Computed values

evGW0@r2SCAN run on CdInCsCl6 (space group P312) finished: theoretical E_g = 6.74 eV
r2SCAN+rVV10 run on PbSrLi2Cl6 (space group R3) finished: theoretical E_g = 4.22 eV
HSE06 run on FeSi26C27 (space group F-43m) finished: theoretical E_g = 0.00 eV
PBEsol run on Zr2CN (space group P3m1) finished: theoretical E_g = 0.00 eV
r2SCAN run on AlBeZnLiS4 (space group I-4) finished: theoretical E_g = 3.77 eV
HSE06 run on MoAgKCl6 (space group P-31c) finished: theoretical E_g = 1.12 eV
HSE06 run on Rb2BiMg3F12 (space group R-3m) finished: theoretical E_g = 1.43 eV
MS1 run on Ca2VO3 (space group Immm) finished: theoretical E_g = 2.33 eV